First-principles data

Within PBE+U, Sr<sub>3</sub>Ni<sub>2</sub>WO<sub>9</sub> (space group P-3m1) is found to have a cell volume V of 186.4 Å³, a number of formula units Z of 1 and a volume per atom of 12.43 Å³.

Cs<sub>6</sub>H<sub>4</sub>IBr (space group C2/m) was studied in r²SCAN, where its unit cell volume equals 943.8 Å³ and its number of atoms in the cell equals 24.

Ni<sub>3</sub>Sn<sub>2</sub>Sb (space group Cmcm) was studied in r²SCAN, where its unit cell volume equals 407.5 Å³, its number of formula units Z equals 4 and its volume per atom equals 16.98 Å³.

Within BEEF-vdW, Sn2Se5 (space group C2/m) is found to have a volume of the conventional unit cell of 445.5 Å³ and a number of atoms in the cell of 14.

Within HSEsol, RbHgP (space group P6<sub>3</sub>/mmc) is found to have a conventional cell volume (Z = 2) of 173.8 Å³.

CaThN2 (space group I41/amd) was studied in HSE06+D3, where its cell volume V (16 atoms) equals 257.0 Å³ and its volume per atom equals 16.06 Å³.

Within optB88-vdW, Ba<sub>2</sub>AuAs (space group Fm-3m) is found to have a volume of the conventional unit cell (Z = 4) of 523.9 Å³ and a volume per atom of 32.74 Å³.

Sr<sub>4</sub>GeTeI<sub>2</sub> (space group P2/m) was studied in r²SCAN+rVV10, where its conventional cell volume equals 303.6 Å³, its number of atoms in the cell equals 8 and its volume per atom equals 37.95 Å³.

Within rev-vdW-DF2, MoReS<sub>4</sub> (space group C2/m) is found to have a volume of the conventional unit cell (24 atoms) of 422.7 Å³.

Within r²SCAN+SOC, RhZn<sub>2</sub>Al (space group I-4m2) is found to have a cell volume V (8 atoms) of 109.1 Å³.

MgAuInSe2 (space group P21/m) was studied in r²SCAN+rVV10, where its volume of the unit cell equals 894.0 Å³ and its number of atoms in the cell equals 40.

Pd<sub>5</sub>Se<sub>8</sub> (space group F-43m) was studied in r²SCAN, where its unit cell volume equals 1154 Å³ and its number of atoms in the cell equals 52.